| Crystal | Space group | System | Functional | Isotropic surface stress f (tensile positive) [N/m] |
|---|---|---|---|---|
| Cr(BF$_4$)$_2$ | #15 | (10-1) surface, terminated by F over F and B | r2SCAN+U | 0.3 |
| LaSeCl | #62 | (101) surface, terminated by Cl over La | r2SCAN+rVV10 | 0.5 |
| Y3Au2 | P4/mbm | (201) surface, ending in Au over Y | r2SCAN | 0.6 |
| YAl$_2$Si$_2$ | #164 | (10-10) surface, terminated by half a layer of Y over AlSi | r2SCAN | 0.9 |
| BaFe$_2$As$_2$ | #139 | (101) surface, terminated by As over Fe | r2SCAN | 0.1 |
| CaNi3O4 | Pm-3n | (111) surface, ending in half a plane of Ca over Ni3O4 | r2SCAN+U | 0.5 |
| Ti$_3$Ge | #82 | (100) surface, terminated by Ti over Ge and Ti | r2SCAN | 0.8 |
| SrCuP | #194 | (10-12) surface, terminated by CuP over 2 Sr | r2SCAN | 0.1 |
| Sc$_4$S | #166 | (0001) surface, terminated by Sc over Sc and S | r2SCAN | 0.6 |
| diamond-cubic Ge | #227 | (110) surface, terminated by Ge over Ge | r2SCAN | 0.4 |
| CaNi$_5$Si$_2$ | #71 | (100) surface, terminated by CaNi$_5$Si$_2$ over CaNi$_5$Si$_2$ | r2SCAN | 1.6 |
| Y$_2$RuZn$_4$ | #129 | (100) surface, terminated by 2 Zn over Y$_2$Ru | r2SCAN | 1.2 |
| BiFeO$_4$ | #109 | (100) surface, terminated by O over BiFeO$_2$ | r2SCAN | 1.2 |
| hexagonal ReB2 | P63/mmc | (10-10) surface, ending in ReB2 over ReB2 | r2SCAN | -0.7 |
| FeB | #63 | (001) surface, terminated by half a layer of FeB over FeB | r2SCAN | 2.5 |
| GaGeO3 | P-31m | (10-11) surface, ending in O over Ga | r2SCAN | 0.8 |
| Hf4AlSi4 | C2/m | (11-2) surface, ending in half a plane of Al over Si | r2SCAN | 2.0 |
| ZrAu$_3$ | #59 | (001) surface, terminated by 2 Au over ZrAu | r2SCAN | 2.9 |
| TmCuGe | #194 | (0001) surface, terminated by half a layer of Tm over CuGe | r2SCAN | -0.1 |
| C4H14Br4N2Pb | P-1 | (112) surface, ending in 2 Br over H7Br | r2SCAN+rVV10 | 0.0 |
| Sr$_2$Pd$_3$Ge | #166 | (10-11) surface, terminated by half a layer of Pd over Sr | r2SCAN | 1.5 |
| CaZnGe | #194 | (0001) surface, terminated by half a layer of Ca over ZnGe | r2SCAN | -0.5 |
| NpCl$_4$ | #141 | (101) surface, terminated by Cl over Cl and 2 Cl | r2SCAN+rVV10 | 0.4 |
| ZnNi$_2$O$_4$ | #88 | (101) surface, terminated by half a layer of Ni over Zn | r2SCAN | -0.5 |